DFT results

PET-OMat-S (machine-learned potential) gives Re4ZrHf (space group F-43m, cubic) a longitudinal sound velocity vl (polycrystalline) of 4.253 km/s, a speed of sound (shear waves, polycrystal) of 1.504 km/s and a ΘD (elastic) of 195.9 K.
MACE-MPA-0+D3(BJ) (machine-learned potential) gives LiNa2Sb (space group F-43m, cubic) a longitudinal sound velocity vl (polycrystalline) of 4.353 km/s, a speed of sound (shear waves, polycrystal) of 2.517 km/s and a ΘD (elastic) of 298.5 K.